Computed values

| formula | space group | theory | result |
|---|---|---|---|
| monoclinic rhodium silicide | No. 12 | PET-OMat-S (machine-learned potential) | volume of the unit cell (8 atoms) 106.3 Å³ |
| Fe5Ni7 | Cmmm | MACE-MPA-0 (machine-learned potential) | volume of the unit cell (24 atoms) 273.5 Å³ |
| monoclinic Sc10Ti4N15 | No. 12 | r²SCAN | volume of the unit cell (58 atoms) 642.6 Å³ |
| C11b Cr2Al | I4/mmm | SevenNet-l3i5 (machine-learned potential) | volume of the unit cell 75.64 Å³; number of formula units Z 2 |
| KV2Te3 | P21/m | r²SCAN+rVV10 | volume of the unit cell (12 atoms) 347.8 Å³ |
| tetragonal ThReOsP2 | No. 129 | r²SCAN | volume of the unit cell 169.3 Å³; number of atoms in the cell 10 |
| monoclinic Y4AsN2Se | No. 10 | HSE | volume of the unit cell (8 atoms) 150.7 Å³ |
| tetragonal SrGa5 | No. 139 | r²SCAN | volume of the unit cell 504.2 Å³; number of atoms in the cell 24 |